At the r²SCAN level, rhombohedral PtNi2Si4 in No. 166 shows a vibrational entropy at 50 K of 14.7 J/(mol K), a vibrational entropy at 100 K of 48.3 J/(mol K), a vibrational entropy at 200 K of 120.4 J/(mol K), a vibrational entropy at 298 K of 177.8 J/(mol K), a vibrational entropy at 600 K of 291.2 J/(mol K) and a vibrational entropy at 1000 K of 378.0 J/(mol K).
At the r²SCAN level, trigonal Er2O2CN2 in No. 164 shows a vibrational entropy at 50 K of 9.8 J/(mol K), a vibrational entropy at 100 K of 35.7 J/(mol K), a vibrational entropy at 200 K of 91.0 J/(mol K), a vibrational entropy at 298 K of 137.2 J/(mol K), a vibrational entropy at 600 K of 235.2 J/(mol K) and a vibrational entropy at 1000 K of 317.1 J/(mol K).
At the r2SCAN+rVV10 level, C2H3N in Cmc21 shows a vibrational entropy at 50 K of 8.4 J/(mol K), a vibrational entropy at 100 K of 27.6 J/(mol K), a vibrational entropy at 200 K of 58.8 J/(mol K), a vibrational entropy at 298 K of 82.8 J/(mol K), a vibrational entropy at 600 K of 137.4 J/(mol K) and a vibrational entropy at 1000 K of 190.2 J/(mol K).
According to r²SCAN, NiCo2S4 in Fd-3m has a vibrational entropy at 50 K of 6.3 J/(mol K), a vibrational entropy at 100 K of 32.2 J/(mol K), a vibrational entropy at 200 K of 100.8 J/(mol K), a vibrational entropy at 298 K of 156.8 J/(mol K), a vibrational entropy at 600 K of 269.5 J/(mol K) and a vibrational entropy at 1000 K of 357.0 J/(mol K).